Formula & Space group & System & Method & Remark & Result \\
\hline
PdAu6Zn2 & C2/m & - & DFT (r2SCAN) & - & unscreened plasma energy of free electrons 7.26 eV; least unscreened plasma energy over polarisations 5.80 eV; plasmonic quality −ε1/ε2 at 633 nm 0.80; sunlight absorbed by an opaque piece 25 %; daylight through a 10 nm film 30 %; width of hyperbolic range 0.00 eV \\
tetragonal Hf$_{2}$Pd$_{2}$Sn & P4/mbm, tetragonal & - & DFT (r2SCAN) & - & states at Fermi level with spin-orbit coupling 0.40 per eV per atom \\
C4H4CdN4O6 & P21/c & - & r2SCAN+rVV10 & - & energy above hull 601 meV/atom; cohesive energy 4.38 eV/atom; density 2.56 g/cm³ \\
KCdInCl6 & P312 & - & DFT (r2SCAN) & - & elastic constant C33 16.16 GPa; elastic constant C44 8.32 GPa; Poisson's ratio (Hill average) 0.320; longitudinal speed of sound in a polycrystal 3.091 km/s; transverse speed of sound in a polycrystal 1.591 km/s; elastic Debye temperature 171.7 K \\
monoclinic Y$_{6}$Sb$_{2}$AsTe$_{3}$ & C2/m, monoclinic & - & r2SCAN+rVV10 & - & energy of formation -1.60 eV/atom \\
BaEuAg2 & Pmn21 & - & DFT (r2SCAN) & - & calculated band gap 0.00 eV \\
Fe2CuGe2 & Pmma & - & r2SCAN+DMFT at 600 K with a fixed double counting, paramagnetic, with an assumed rate for phonons & with mostly assumed scattering & resistivity at 600 K by DMFT 78 μΩ cm \\
hexagonal Zr$_{2}$BiSb & P6$_{3}$/mmc, hexagonal & - & r2SCAN+rVV10 & - & mean interband ε2 from 800 to 2500 nm 32 \\
HfNiCuIn & F-43m & - & DFT (r2SCAN) & - & lowest optical phonon at the zone centre (negative if imaginary) 128.9 cm⁻¹ \\
monoclinic SrCa$_{5}$O$_{6}$ & C2/m, monoclinic & point defect Li$_{Ca}$, site multiplicity 4, Wyckoff letter h, frac. coords 0 0.17 0.5 & r2SCAN with HSE06 band edges & further charges may be stable & transition level above valence band (0/-1) 0.93 eV; transition level below conduction band (0/-1) 4.27 eV \\
Cs2BeH4 & Pnma & - & hybrid DFT (HSE06) & - & calculated least direct gap 5.39 eV; calculated band gap with spin-orbit coupling 5.37 eV \\
rhombohedral PdAu$_{8}$Al$_{6}$ & R$\bar{3}$, rhombohedral & - & DFT (r2SCAN) & - & nearest neighbours (Au–Al) 2.57 Å; nearest neighbours (Pd–Al) 2.66 Å \\
rhombohedral GaCrF$_{6}$ & R32, rhombohedral & - & r2SCAN+U & - & calculated band gap 3.91 eV \\
monoclinic Sr$_{2}$HoPaBi$_{4}$ & P2/m, monoclinic & - & r2SCAN+rVV10 & 4f levels left out & energy above hull 6 meV/atom; density 8.45 g/cm³; formation energy with spin-orbit coupling -0.897 eV/atom \\
triclinic C$_{16}$H$_{20}$CoMo$_{6}$N$_{6}$O$_{22}$ & P$\bar{1}$, triclinic & - & r2SCAN+rVV10 & - & nearest neighbours (O–H) 0.97 Å; nearest neighbours (N–H) 1.02 Å; nearest neighbours (C–H) 1.08 Å; nearest neighbours (C–N) 1.34 Å; nearest neighbours (N–N) 1.34 Å; nearest neighbours (C–C) 1.37 Å \\
tetragonal NdCuGa$_{3}$ & I4mm, tetragonal & - & DFT (r2SCAN) & 4f levels left out & calculated band gap 0.00 eV \\
spinel ZnSc$_{2}$S$_{4}$ & - & point defect N$_{S}$ & hybrid DFT (HSE06) & - & transition level above valence band (+1/-1) 0.38 eV; transition level below conduction band (+1/-1) 1.19 eV \\
monoclinic CsGaBr$_{3}$ & P2$_{1}$/c, monoclinic & - & r2SCAN+rVV10 & - & quadrupole coupling size (Ga) 38.1 MHz; highest NQR line (Ga) 19.1 MHz \\
WCrPt14 & P4/mmm & - & DFT (r2SCAN) & - & states at the Fermi level per eV per atom of its element (W 5d) 0.78; states at the Fermi level per eV per atom of its element (Cr 3d) 0.90; states at the Fermi level per eV per atom of its element (Pt 5d) 0.89 \\
rhombohedral Pb$_{4}$LaSb$_{3}$O$_{13}$ & R3m, rhombohedral & - & DFT (r2SCAN) & - & distance to the next valence band 0.03 eV \\
tetragonal La$_{4}$AgAl & P4/mmm, tetragonal & (110) facet, 10.9 Å slab & r2SCAN+rVV10 & - & work function 3.18 eV \\
B2 dysprosium monoantimonide & - & - & r2SCAN+rVV10 & - & mean Bader basin volume (Dy) 18.6 Å³; mean Bader basin volume (Sb) 34.8 Å³ \\
monoclinic ordered SnS$_{0.75}$Se$_{0.75}$Te$_{0.5}$ & Pm, monoclinic & point defect As$_{S}$ (site 3 of 3), site fraction 1/6 & TM & - & density of states within about 0.4 eV of the Fermi level 0.226 states/eV per atom \\
orthorhombic ordered In$_{0.5}$Al$_{0.5}$O & Pna2$_{1}$, orthorhombic & - & r2SCAN+rVV10 & - & shear modulus 35 GPa; Young's modulus 89 GPa \\